Ti3V2Ir2Si (space group P-4m2, #115)
functional: PBE
unit cell volume (Z = 1): 116.2 Å³
volume per atom: 14.52 Å³

Zr2TaS5Te (space group Cm)
functional: HSE06+D3(BJ)
unit cell volume (Z = 2): 386.5 Å³

Ca4PtAu2Cd (space group P4/mmm)
functional: r²SCAN
unit cell volume: 188.6 Å³
number of atoms in the cell: 8

MoFe2ScN (space group P4/mmm)
functional: r²SCAN
remark: not the ground state
unit cell volume (Z = 1): 64.06 Å³

IrCuAl2 (space group P4/mmm, #123)
functional: MACE-MPA-0 (machine-learned potential)
unit cell volume (4 atoms): 53.53 Å³

CuTlF4 (space group R-3m, #166)
functional: SevenNet-l3i5 (machine-learned potential)
unit cell volume (hexagonal axes, Z = 3): 250.4 Å³

Mn4Pd4Ge (space group I4/mmm, #139)
functional: PET-OMat-S (machine-learned potential)
remark: not the ground state
unit cell volume (Z = 2): 268.4 Å³

UPd2Ge2 (space group I4/mmm, #139)
functional: BEEF-vdW
remark: not the ground state
unit cell volume (10 atoms): 189.0 Å³

In2GeSe (space group I-42d)
functional: HSE06
unit cell volume (Z = 4): 475.2 Å³
volume per atom: 29.70 Å³

InGa2Al2N5 (space group Cm, #8)
functional: PBEsol
unit cell volume: 234.2 Å³
number of atoms in the cell: 20

In19P15Te6 (space group P31m, #157)
functional: r2SCAN+rVV10
unit cell volume: 1110 Å³
number of atoms in the cell: 40

Gd5Lu3O12 (space group R-3, #148)
functional: r²SCAN
unit cell volume (hexagonal axes, Z = 6): 1804 Å³
volume per atom: 15.03 Å³